DFT results

hybrid DFT (HSE06) predicts that BeSiB2N4 [I-4, No. 82] has a volume of the conventional unit cell (Z = 2) of 111.2 Å³ and a volume per atom of 6.950 Å³.
DFT (r2SCAN) predicts that Ce8Re13B12 [R-3m] has a volume of the unit cell (hexagonal axes) of 1418 Å³ and a number of formula units Z of 3.
hybrid DFT (HSE06) predicts that In3Al2As3Sb2 [R3m] has a unit-cell volume (hexagonal axes, 30 atoms) of 862.5 Å³.
PBEsol+D3 predicts that In2Ag2Se3Te [C2, No. 5] has a unit cell volume of 452.7 Å³, a number of atoms in the cell of 16 and a volume per atom of 28.29 Å³.